First-principles data

With r2SCAN, we obtain for SrMgAu2Si2 (space group P-3m1) a hull distance of 64 meV per atom, a cohesive energy of the solid of 3.80 eV/atom, an electronic DOS g(E_F) of 0.35 per eV per atom, a band value of the electronic specific heat coefficient of 4.98 mJ/(mol K²), a density ρ of 7.67 g/cm3 and a formation energy with SOC of -0.545 eV/atom.
With r2SCAN, we obtain for orthorhombic ordered Ba0.25Sr0.25Ca0.5 (space group No. 63) a hull distance of 0.0 meV per atom, a cohesive energy of the solid of 2.01 eV/atom, an electronic DOS g(E_F) of 0.62 per eV per atom, a band value of the electronic specific heat coefficient of 1.47 mJ/(mol K²) and a density ρ of 2.44 g/cm3.
Calculations on tetragonal LaPt2P2 (space group No. 129) with r2SCAN yield a hull distance of 95 meV per atom, a cohesive energy of the solid of 5.55 eV/atom, an electronic DOS g(E_F) of 0.27 per eV per atom, a band value of the electronic specific heat coefficient of 3.15 mJ/(mol K²), a density ρ of 10.88 g/cm3 and a formation energy with SOC of -1.121 eV/atom.
With r2SCAN, we obtain for tetragonal CaMg6ZnO8 (space group No. 123) a vibrational entropy S_vib at T = 50 K of 5 J/(mol K), a vibrational entropy S_vib at T = 100 K of 38 J/(mol K), a vibrational entropy S_vib at T = 200 K of 155 J/(mol K), a vibrational entropy S_vib at T = 298 K of 266 J/(mol K), a vibrational entropy S_vib at T = 600 K of 507 J/(mol K) and a vibrational entropy S_vib at T = 1000 K of 702 J/(mol K).
With r2SCAN, we obtain for tetragonal AgZn2In2 (space group No. 127) a hull distance of 115 meV per atom, a cohesive energy of the solid of 2.05 eV/atom, an electronic DOS g(E_F) of 0.30 per eV per atom, a band value of the electronic specific heat coefficient of 3.55 mJ/(mol K²) and a density ρ of 7.85 g/cm3.
Calculations on the (110) surface of Ti2CoZn (space group P4/mmm) (6.3 Å film) with PBEsol+DMFT yield an electronic specific heat coefficient of 14.788 mJ/(mol K²).
Calculations on BaSrRu4Ge2AsP (space group Amm2) with PBEsol+DMFT yield an electronic specific heat coefficient of 10.41 mJ/(mol K²).
Calculations on monoclinic Fe2Pd8Zn (space group No. 12) with r2SCAN yield a hull distance of 24 meV per atom, a cohesive energy of the solid of 4.19 eV/atom, an electronic DOS g(E_F) of 0.51 per eV per atom, a band value of the electronic specific heat coefficient of 13.3 mJ/(mol K²) and a density ρ of 10.75 g/cm3.